compound, space group, system, theory, remark, result
Cs2LiGa3F12, R-3m, -, r²SCAN, -, hull distance 0.0 meV per atom; energy of cohesion 4.27 eV/atom; density ρ 4.43 g/cm^3
Sc5NiRu4, P4/mmm, -, r²SCAN, "metallic, and in good metals electrons carry most of the heat", Pugh's ductility index (B/G) 2.38; P-wave velocity V_P 5.62 km s⁻¹; sound velocity v_T (shear mode) 2.92 km s⁻¹; mean sound velocity v_m 3.26 km s⁻¹; Debye temperature θ_D 385 K; lower limit of lattice thermal conductivity 1.0 W/mK
triclinic C20H12ClNO4S, P-1, -, r2SCAN+rVV10, -, hull distance 271 meV per atom; energy of cohesion 5.37 eV/atom; density ρ 1.64 g/cm^3
K3NbSe4, Pnma, "N on Se's site, site 4c at 0.19 0.25 0.76, in the growth that favours it most", r2SCAN+rVV10 with HSE06 band edges, further charges may be stable, formation energy ΔE_f with the Fermi level at the center of the bandgap 1.73 eV
γ′-Cu3Al(100) on a fluorite CaF2(111) substrate, -, -, r2SCAN+rVV10, -, shortest distance across the interface 1.89 Å; interface dipole barrier 1.51 eV
triclinic C16H20FNO2, P1, -, r2SCAN+rVV10 shifted to the HSE06 gap, -, zero-frequency electronic refractive index 1.67; optical permittivity ε_opt 2.79; refractive index n (λ = 589 nm) 1.69; birefringence in the long-wavelength limit 0.160; birefringence at 589 nm 0.176; Abbe number 38
Sc3Rh2PdGa3, P31m, "neutral Sc-on-Rh antisite, 27-atom cell, from the pure elements", r²SCAN, -, formation energy 2.48 eV
hexagonal NiFrBr3, P63/mmc, -, r2SCAN+U+rVV10, -, hull distance 0.0 meV per atom; density ρ 5.61 g/cm^3; formation energy with SOC -1.244 eV/atom